First-principles data

formula  space group  functional  ωp [eV]  root mean square (RMS) electron velocity on the Fermi surface [×10⁵ m/s]  electrical resistivity times electron MFP [×10⁻¹⁶ Ω m²]  ωp,min [eV]  largest principal plasma frequency [eV]  product of resistivity and electron mean free path along the most favourable axis [×10⁻¹⁶ Ω m²]
intermetallic LaIrAl  Pbcm  r2SCAN meta-GGA  3.23  4.37  22.4  1.70  3.97  15.1
Ba₂Cu₆GaSi (barium copper gallium silicide)  R3̄m  r2SCAN meta-GGA  3.24  4.12  20.9  2.40  3.58  17.5
Ba2NiPt6P  R-3m  r2SCAN meta-GGA  2.52  3.43  28.7  1.65  2.86  23.0
intermetallic Sr₂Zn₇  R3̄m  r2SCAN meta-GGA  4.17  5.79  17.5  2.93  4.68  14.5
intermetallic Y₂Au₂Zn₃  C2/m  r2SCAN meta-GGA  4.11  5.51  17.7  3.24  4.87  13.5
intermetallic Ca₃RhZn₃  C2/m  r2SCAN meta-GGA  3.27  3.77  20.0  2.48  3.68  16.2
intermetallic Zn₇Ga₆  R3̄m  r2SCAN meta-GGA  7.64  10.8  9.88  6.94  7.96  9.17
La3SnO  C2/m  r²SCAN+rVV10  2.66  3.64  26.5  2.43  2.96  21.2